DFT results

InBr (Fm-3m) by r2SCAN => net moment per formula unit 0.00 μB